DFT results

Crystal & Symmetry & Functional & Remark & Result \\
\hline
Cr$_{2}$Ge & I4/mmm, #139 & r2SCAN meta-GGA & - & net magnetic moment 0.00 μB/formula unit \\
Cu$_{5}$KO$_{13}$V$_{3}$ & P$\bar{1}$, #2 & r2SCAN meta-GGA & - & magnetic moment 0.00 μB per formula unit \\
F$_{5}$MgPt & P1, #1 & r2SCAN meta-GGA & - & total spin moment 0.00 μB/formula unit \\
Nb$_{6}$O$_{29}$Sr$_{14}$ & P1, #1 & HSE06 hybrid DFT & - & total spin moment per formula unit 0.00 μB \\
double perovskite Ba$_{2}$NaO$_{6}$Re & - & r2SCAN meta-GGA & - & net moment 0.00 μB/formula unit \\
AsCu$_{8}$ & I4/mmm, #139 & r2SCAN meta-GGA & - & net moment per formula unit 0.00 μB \\
AgBaH$_{6}$Rh & F$\bar{4}$3m, #216 & r2SCAN meta-GGA & - & net moment per formula unit 0.00 μB \\
BaIrSiO6 & P312 & HSEsol & another spin order may be lower & magnetic moment 2.98 μB/formula unit \\
HfMoO$_{8}$TiW & Pmmm, #47 & DFT (PBE) & another spin order may be lower & net magnetic moment 2.58 μB/formula unit \\
YIr2B2C & I4/mmm & r2SCAN meta-GGA & - & net magnetic moment 0.00 μB/formula unit \\
Ni$_{9}$Pt$_{3}$Ta$_{4}$ & P$\bar{6}$m2, #187 & DFT (PBE) & - & total magnetic moment 0.00 μB per formula unit \\
FeCr2O4 & Fd-3m & B3LYP & in its own antiferromagnetic order & M$_{tot}$ 0.00 μB per formula unit \\
C$_{2}$NTaTcW & Amm2, #38 & r2SCAN meta-GGA & - & net moment 0.00 μB/formula unit \\
FeTcV$_{2}$ & Fm$\bar{3}$m, #225 & r2SCAN meta-GGA & - & magnetic moment 0.95 μB/formula unit \\
Al$_{3}$Fe$_{4}$V$_{2}$ & P$\bar{3}$m1, #164 & r2SCAN meta-GGA & - & total magnetic moment per formula unit 0.00 μB \\
SrCoAsF & P4/nmm & r2SCAN meta-GGA & the magnetic order is undecided & total magnetic moment 0.59 μB per formula unit \\
Li$_{3}$Sn$_{2}$Te$_{6}$U & C2/m, #12 & r²SCAN+rVV10 & - & magnetic moment per formula unit 0.00 μB \\
marcasite FeTe2 & Pnnm & LAK & in its own antiferromagnetic order & total magnetic moment 0.00 μB/formula unit \\
V2Mn4Ga3C3 & C2/c & r2SCAN meta-GGA & - & total magnetic moment 0.00 μB/formula unit \\
AlNi$_{2}$Pt$_{3}$ & Cmmm, #65 & HSE06 hybrid DFT & another spin order may be lower & magnetic moment per formula unit 2.74 μB \\
B$_{3}$NbZr & Cmcm, #63 & r2SCAN meta-GGA & - & net moment per formula unit 0.00 μB \\
Fe$_{6}$PSi & P4/mmm, #123 & DFT (PBE) & - & net magnetic moment 9.50 μB per formula unit \\
C$_{2}$GeTaY$_{2}$ & P6$_{3}$/mmc, #194 & r2SCAN meta-GGA & - & net magnetic moment 0.00 μB/formula unit \\
Ni(NH$_{2}$SO$_{3}$)$_{2}$·4H$_{2}$O & P$\bar{1}$, #2 & r²SCAN+rVV10 & the magnetic order is undecided & net moment 2.00 μB/formula unit \\